Q: What does MACE-MPA-0 (machine-learned potential) give for BaPbSn2O6 [Pmm2]?
A: The unit cell volume (10 atoms) is 145.3 Å³.

Q: What does SevenNet-l3i5+D3(BJ) (machine-learned potential) give for Zr2TiS4Se2 [P3m1, #156]?
A: The unit cell volume is 194.3 Å³ and the number of formula units Z is 1.

Q: What does DFT (r2SCAN) give for V7Al45 [C2/m]?
A: The unit cell volume is 1647 Å³, the number of atoms in the cell is 104 and the volume per atom is 15.84 Å³.

Task: estimate the DFT (PBEsol) result for Sc2Zn [I4/mmm, #139].
Answer: unit cell volume 120.7 Å³ and number of formula units Z 2

Task: estimate the r2SCAN+D3(BJ) result for HfTiSi [R3m].
Answer: unit cell volume (hexagonal axes, Z = 3) 168.7 Å³

Q: What does DFT (r2SCAN) give for NaSr15Ir8Ta8O48 [P1, #1]?
A: The unit cell volume (80 atoms) is 1005 Å³.

Task: estimate the hybrid DFT (HSE06) result for LaY3Sc4O12 [Pm, #6].
Answer: unit cell volume (20 atoms) 249.4 Å³

Q: What does r2SCAN+U+rVV10 give for CrSnF7 [C2/c, #15]?
A: The unit cell volume (Z = 4) is 423.4 Å³ and the volume per atom is 11.76 Å³.

Task: estimate the WC result for Au6InAl [P4/mmm].
Answer: unit cell volume (8 atoms) 138.5 Å³ and volume per atom 17.31 Å³

Task: estimate the DFT (PBE) result for AcPo [Fm-3m, #225].
Answer: unit cell volume (8 atoms) 323.3 Å³

Q: What does DFT (r2SCAN) give for LaNi2Sn2 [I4/mmm, #139]?
A: The unit cell volume (10 atoms) is 208.2 Å³ and the volume per atom is 20.82 Å³.

Task: estimate the DFT (PBEsol) result for TlInV2O6 [R3].
Answer: unit cell volume (hexagonal axes) 708.1 Å³, number of atoms in the cell 30 and volume per atom 23.61 Å³